DFT results

Crystal & Space group & Case & Method & Remark & Result & measured \\
\hline
MgZnSSe & P3m1, trigonal & biaxial ε∥ = -0.5%, (0001) plane & GLLB-SC & - & calculated minimum direct band gap 3.171 eV & - \\
NaGeH3 & Pnma, orthorhombic & - & HSE06 & - & calculated VBM–CBM gap 2.93 eV & - \\
SbSCl & Pm & - & HSE06 & - & calculated VBM–CBM gap 2.32 eV & - \\
Tm3ScNi8Sn4 & Pmm2, orthorhombic & - & r2SCAN & - & V/N 16.6 Å³ per atom & - \\
LuOCl & P4/nmm, tetragonal & - & G0W0 with spin-orbit coupling & - & calculated VBM–CBM gap 7.09 eV & - \\
Mn2FeO6 & P2, monoclinic & - & r2SCAN+U & - & density 4.84 g cm⁻³; decomposition energy (negative if stable) 95 meV per atom & - \\
PtSi2 & Fm-3m & - & r2SCAN, for the best-conducting or the mean polarisation & above a zero of ε1 at 1.68 eV that is too damped to count & lowest plasmon energy (best-conducting or mean polarization) 21.07 eV & - \\
Al2BP3 & P3m1, trigonal & - & GW (G0W0@PBE) & - & calculated VBM–CBM gap 1.70 eV & - \\
LiNi2CrO4 & Imma & - & r2SCAN+U & - & maximum magnetic moment on an individual atom 2.51 Bohr magnetons; μ_0M_s 1.15 T & - \\
Be18Al2C9N2 & R3m, rhombohedral & - & r2SCAN & - & calculated VBM–CBM gap 0.19 eV & - \\
HfO2: polar orthorhombic HfO2 with 1 H added, in charge state +1, structure bc008b & - & - & r2SCAN & - & energy referenced to the starting point -0.93 eV & - \\
AuPdIn & F-43m, cubic & - & PBE & - & minimum optical phonon frequency ω_min at the Γ point (imaginary modes negative) 102.5 cm^-1 & - \\
diamond (C) synthesized at 1600 °C with beryllium doping at a level of 10^18.5 cm⁻³ & - & - & r2SCAN & - & log10 of the solid solubility limit in atoms/cm³ 12.06; dopant supersaturation 3.23 eV & - \\
HfNbC2 & I4_1/amd, tetragonal & - & LDA & - & mean density of states in a window of roughly ±0.2 eV centred on EF 0.268 states/eV per atom & - \\
zinc-blende AlAs & F-43m, cubic & (001)-plane biaxial strain: -2.25%, cell clamped out of plane & PBE+D3(BJ) & - & strain energy Es 12.54 meV per atom; ⟨σ∥⟩ (tension positive) -4.071 GPa & - \\
Li2BaGeS4 & I-42m, tetragonal & - & PBEsol & - & calculated VBM–CBM gap 1.99 eV & band gap = 3.66 eV (tetragonal) \\
NaScTi2O6 & P21/m & - & HSE06 & - & calculated VBM–CBM gap 4.26 eV & - \\
MgCdI3Cl & - & 2D sheet & HSE06@PBE & - & ionisation energy 6.70 eV & - \\
Laves phase CsBi2 & Fd-3m & - & r2SCAN & - & a 9.758 Å & a = 9.746 Å (C15) \\
BaFeGe2O6 & C2/c, monoclinic & - & r2SCAN+U & - & density 5.28 g cm⁻³; decomposition energy (negative if stable) 17 meV per atom & - \\
NiAs-type BeTe & P63/mmc & - & r2SCAN & - & G 15 GPa; modulus of elasticity 41 GPa & - \\
rock-salt TiC & Fm-3m, cubic & - & optB88-vdW & without LO-TO splitting & ω_max(Γ) 504 cm^-1 & - \\
Zr2NI2 & P-3m1 & - & r2SCAN+rVV10 & - & V/N 22.4 Å³ per atom & - \\
NiAuCrS3 & P3m1, trigonal & - & r2SCAN & - & density 6.41 g cm⁻³; decomposition energy (negative if stable) 33 meV per atom; crystal binding energy relative to isolated atoms 4.04 eV per atom & - \\